Task: estimate the r²SCAN result for the langasite-type Sr$_{3}$Ga$_{3}$TaSi$_{2}$O$_{14}$ (10$\bar{1}$0) surface (outermost layer O, subsurface Sr).
Answer: calculated gap at face 3.57 eV

Q: What does r²SCAN give for the (100) surface of Ag2AlBO4 (I-4) (ending in O over O)?
A: The calculated gap at face is 1.33 eV.

Q: What does r²SCAN give for the (10-11) surface of Nd(ClO4)3 (P63/m) (ending in O (out of 4 O) over O (out of ClO), O (out of ClO), Cl (out of ClO), O, Cl (out of ClO), 3 O (out of 4 O) and O) (remark: 4f levels left out)?
A: The calculated gap at face is 5.23 eV.